Simulation summary

| compound | symmetry | method | shear modulus G [GPa] | Young's modulus E [GPa] | Poisson's ratio (μ) | crystallographic density Dx [g/cc] | hydrostatic bulk modulus [GPa] | universal anisotropy factor AU | measured |
|---|---|---|---|---|---|---|---|---|---|
| Na2SnSe3 | P21/c | r2SCAN+rVV10 | 9.0 | 23.1 | 0.29 | 4.07 | 17.9 | 0.83 | Na2SnSe3 (orthorhombic): density 3.86 g/cm³ (single crystal, calculated from X-ray cell) |